r²SCAN predicts that a (001)-oriented surface of Ba9Ge4O (I4/m) (outermost layer Ba9Ge4O, subsurface Ba9Ge4O) has a filled surface-state position with respect to the VB maximum of 0.10 eV and a scalar surface stress ½ Tr f (positive if tensile) of 0.7 N/m.

r2SCAN+rVV10 gives the (001) surface of Mg2AuAlSe4 (I-42m) (ending in half a plane of Mg over 2 Se) a filled surface-state position with respect to the VB maximum of 0.20 eV and a scalar surface stress ½ Tr f (positive if tensile) of 0.0 N/m.

r²SCAN gives a (111)-oriented surface of Ba2CaPd3O6 (Fmmm) (outermost layer O, subsurface CaPdO) a filled surface-state position with respect to the VB maximum of 0.56 eV and a scalar surface stress ½ Tr f (positive if tensile) of 0.9 N/m.

r²SCAN gives the (110) surface of MgZnO2 (Pmc21) (ending in MgZnO2 over MgZnO2) a filled surface-state position with respect to the VB maximum of 0.34 eV and a scalar surface stress ½ Tr f (positive if tensile) of -1.2 N/m.

r2SCAN+U predicts that the (10-10) surface of paraelectric hexagonal YMnO3 (P63/mmc) (ending in MnO2 over Y2O2) has a filled surface-state position with respect to the VB maximum of 0.28 eV, an E_CBM − E_SS (lowest unoccupied surface state) of 0.10 eV and a scalar surface stress ½ Tr f (positive if tensile) of 0.7 N/m.

r²SCAN predicts that a (001)-oriented surface of ν-SmBO3 (outermost layer 2 O, subsurface Sm) (remark: 4f levels left out) has a filled surface-state position with respect to the VB maximum of 0.34 eV, an E_CBM − E_SS (lowest unoccupied surface state) of 0.34 eV and a scalar surface stress ½ Tr f (positive if tensile) of 1.7 N/m.

r²SCAN gives a (110)-oriented surface of CaSn2O5 (P-1) (outermost layer O, subsurface 2 O) a filled surface-state position with respect to the VB maximum of 0.69 eV and a scalar surface stress ½ Tr f (positive if tensile) of 3.9 N/m.

r2SCAN+U gives a (110)-oriented surface of NiNb2O6 (P42/mnm) (outermost layer 2 O, subsurface O) a filled surface-state position with respect to the VB maximum of 0.45 eV and a scalar surface stress ½ Tr f (positive if tensile) of 0.5 N/m.

r²SCAN predicts that a (010)-oriented surface of GaIrS (Pmn21) (outermost layer S, subsurface Ir) has a filled surface-state position with respect to the VB maximum of 0.61 eV and a scalar surface stress ½ Tr f (positive if tensile) of 0.1 N/m.

r2SCAN+U gives a (001)-oriented surface of SrV2O5 (Pmmn) (outermost layer 2 O, subsurface Sr) a filled surface-state position with respect to the VB maximum of 0.39 eV and a scalar surface stress ½ Tr f (positive if tensile) of -0.4 N/m.

r2SCAN+U gives the (010) surface of CaFeGaO4 (Cmcm) (ending in half a plane of O over FeGa) a filled surface-state position with respect to the VB maximum of 0.87 eV and a scalar surface stress ½ Tr f (positive if tensile) of 0.3 N/m.

r²SCAN predicts that the (001) surface of Ge (P43212) (ending in half a plane of Ge over Ge, Ge, Ge and Ge) has a filled surface-state position with respect to the VB maximum of 0.14 eV and a scalar surface stress ½ Tr f (positive if tensile) of 0.2 N/m.

r2SCAN+U gives a (10-1)-oriented surface of Mn2VSbO6 (P21/c) (outermost layer a half layer of O, subsurface a half layer of O and O) a filled surface-state position with respect to the VB maximum of 0.22 eV, an E_CBM − E_SS (lowest unoccupied surface state) of 0.11 eV and a scalar surface stress ½ Tr f (positive if tensile) of -0.5 N/m.

r²SCAN gives a (311)-oriented surface of Y2ZnO4 (C2/m) (outermost layer ZnO (out of Y2ZnO4), subsurface Y2O3 (out of Y2ZnO4) and Y2ZnO4) a filled surface-state position with respect to the VB maximum of 0.16 eV and a scalar surface stress ½ Tr f (positive if tensile) of 0.9 N/m.

r²SCAN predicts that a (110)-oriented surface of Sr3MoN4 (C2/c) (outermost layer a half layer of N, subsurface N) has a filled surface-state position with respect to the VB maximum of 0.61 eV and a scalar surface stress ½ Tr f (positive if tensile) of 0.4 N/m.

r²SCAN predicts that a (12-1)-oriented surface of LiYSiO4 (P21/c) (outermost layer O, subsurface O and 2 O) has a filled surface-state position with respect to the VB maximum of 0.54 eV, an E_CBM − E_SS (lowest unoccupied surface state) of 0.47 eV and a scalar surface stress ½ Tr f (positive if tensile) of 1.0 N/m.